{"formula": "Ti-Ir-Au compound Ti4IrAu", "sg": "P4/mmm", "xc": "MACE-MPA-0 (machine-learned potential)", "cell volume V [Å³]": 97.32, "number of formula units Z": 1}
{"formula": "Cd3AsAt3", "sg": "Amm2", "xc": "r²SCAN+rVV10", "unit cell volume (Z = 2) [Å³]": 556.9}
{"formula": "sodium strontium arsenide (NaSrAs)", "sg": "P-62m", "xc": "hybrid DFT (HSE06)", "volume of the conventional unit cell (Z = 3) [Å³]": 243.8}
{"formula": "copper rhodium arsenide (CuRhAs)", "sg": "P-62m", "xc": "DFT (r2SCAN)", "cell volume V (9 atoms) [Å³]": 128.9, "volume per atom [Å³]": 14.32}
{"formula": "ZrPtS2Se2", "sg": "P2/m", "xc": "PBE+D3(BJ)", "unit cell volume (6 atoms) [Å³]": 123.5, "volume per atom [Å³]": 20.59}
{"formula": "Ga10Sn2O19", "sg": "Cmc21", "xc": "hybrid DFT (HSE06)", "unit cell volume [Å³]": 1601, "number of formula units Z": 4, "volume per atom [Å³]": 12.91}
{"formula": "tungsten molybdenum oxide (W3MoO12)", "sg": "P4mm", "xc": "DFT-PBEsol", "unit-cell volume [Å³]": 222.5, "number of formula units Z": 1}
{"formula": "MgBeAsH", "sg": "P3m1", "xc": "PET-OMat-S (machine-learned potential)", "volume of the unit cell [Å³]": 52.21, "number of atoms in the cell": 4}
{"formula": "cuprite Cu2O", "xc": "SevenNet-l3i5 (machine-learned potential)", "volume of the conventional unit cell (6 atoms) [Å³]": 78.39}
{"formula": "lead calcium titanium oxide (PbCaTi2O6)", "sg": "R3m", "xc": "MACE-MPA-0 (machine-learned potential)", "unit-cell volume (hexagonal axes) [Å³]": 374.5, "number of formula units Z": 3}
{"formula": "Ta-V-Pd compound Ta4VPd", "sg": "Amm2", "xc": "DFT (r2SCAN)", "cell volume V [Å³]": 200.6, "number of formula units Z": 2}
{"formula": "magnesium gallium sulfide (Mg2Ga2S5)", "sg": "P-3m1", "xc": "BEEF-vdW", "unit cell volume [Å³]": 190.6, "number of atoms in the cell": 9}
{"formula": "HgCdAs2P2", "sg": "Pc", "xc": "r²SCAN+rVV10", "volume of the unit cell [Å³]": 297.1, "number of formula units Z": 2, "volume per atom [Å³]": 24.76}
{"formula": "Y2HfZn3", "sg": "C2/m", "xc": "hybrid DFT (HSE06)", "unit-cell volume (12 atoms) [Å³]": 254.3, "volume per atom [Å³]": 21.19}
{"formula": "W-Mo compound W5Mo", "sg": "Cmmm", "xc": "EAM (force field)", "cell volume (12 atoms) [Å³]": 190.1}
{"formula": "Sc4Se3SCl4", "sg": "Fmm2", "xc": "DFT (LDA)", "unit cell volume (Z = 4) [Å³]": 1087}
{"formula": "ZrTiCH", "sg": "P3m1", "xc": "DFT (r2SCAN)", "conventional cell volume [Å³]": 47.36, "number of formula units Z": 1, "volume per atom [Å³]": 11.84}
{"formula": "MnPSe3", "sg": "C2/m", "xc": "r²SCAN+rVV10", "unit-cell volume [Å³]": 472.4, "number of atoms in the cell": 20}
{"formula": "thallium rhenium chloride (Tl2ReCl6)", "sg": "Fm-3m", "xc": "r²SCAN+rVV10", "cell volume (Z = 4) [Å³]": 924.1}
{"formula": "W-Rh compound WRh", "sg": "Pm-3m", "xc": "vdW-DF-C09", "unit cell volume (Z = 1) [Å³]": 30.02, "volume per atom [Å³]": 15.01}
{"formula": "Cd3Hg3S5Se", "sg": "Cm", "xc": "DFT-PBEsol", "cell volume V [Å³]": 617.9, "number of atoms in the cell": 24}
{"formula": "ordered Ge0.75Si0.25", "sg": "P2/m", "xc": "GFN1-xTB (tight binding)", "unit cell volume (8 atoms) [Å³]": 189.7, "volume per atom [Å³]": 23.71}
{"formula": "La-Co-Zn compound La3Co4Zn2", "sg": "C2/m", "xc": "DFT (r2SCAN)", "conventional cell volume (18 atoms) [Å³]": 358.0}
{"formula": "TiGe", "sg": "P63/mmc", "xc": "DFT (r2SCAN)", "unit-cell volume (Z = 2) [Å³]": 85.57}